Computed values

* hexagonal Hf₂Fe₁₂P₇ (hafnium iron phosphide) (P6̄), (0001) slab, HfFe₆P₄ termination above HfFe₆P₃: r2SCAN vacuum work function 4.66 eV
* orthorhombic PbGdCuSe₃ (lead gadolinium copper selenide) (Cmcm): r2SCAN+rVV10 hole effective mass along b 1.0 m_e, m_h* along a 1.2 m_e, effective hole mass along the crystallographic c axis 3.6 m_e
* Pm-3m PdCu3(111) on R-3c Cr2O3(0001): r2SCAN+rVV10 with HSE06 band edges (remark: this method failed a lab check: a barrier's change between two metals on one substrate) n-type barrier height 1.94 eV, p-type barrier height 2.61 eV
* SrCu (Pm-3m): PBEsol+D3(BJ) electronic DOS in a window of about ±0.2 eV centered on the Fermi energy 0.741 states/eV per atom, ⟨v_F⟩ 6.061 10⁵ m/s, energy difference ΔE with respect to the P63/mmc phase 104.0 meV/atom